AgCaSeTe2Y (Cmcm) / r²SCAN+rVV10 and r²SCAN / strongest IR peak position 132 cm⁻¹ / IIR of the strongest band 356 km/mol / total infrared intensity 1688 km/mol / ωLO,max 208 cm⁻¹
CdCu2GeTe4 (I-42m), under uniaxial strain of -1.6% in the [001] direction / r²SCAN / ⟨ε⊥⟩ 0.602 %